Formula & Symmetry & System & Theory & Third-order anharmonic force in classically sampled thermal configurations as a percent of the harmonic force & Percentage of the inverse lifetime of heat-carrying phonons due to four-phonon collisions & off-diagonal contribution to lattice thermal conductivity in percent \\
\hline
YAsS$_4$ & P$\bar{1}$ & at 300 kelvin & r2SCAN+rVV10 & 18 & 7 & 4 \\
Al2Si2O7 & C2/c & at 300 K & DFT (r2SCAN) & 12 & 8 & 3 \\
Y$_3$AlO$_6$ & Cmc2$_1$ & at 600 kelvin & DFT (r2SCAN) & 21 & 11 & 23 \\
CrZrTaO6 & P42nm & at 300 K & r2SCAN+U & 14 & 7 & 5 \\